Simulation summary

[strained cells' levels (r2SCAN, without spin-orbit coupling)] B3 beryllium telluride, temperature: 600, bands: hse06, carriers: electrons, doping: 19: electron deformation potential = 2.8 eV
[strained cells' levels (r2SCAN, without spin-orbit coupling)] AlGaIn2SiTe4 (space group P1, triclinic), temperature: 600, bands: hse06, carriers: electrons, doping: 19: electron deformation potential = 2.3 eV
[strained cells' levels (r2SCAN, without spin-orbit coupling)] ZnBeSb4 (space group P4_1, tetragonal), temperature: 600, bands: hse06, carriers: electrons, doping: 19: electron deformation potential = 0.8 eV
[strained cells' levels (r2SCAN, without spin-orbit coupling)] In3AsSe6 (space group P-1, triclinic): electron deformation potential = 1.1 eV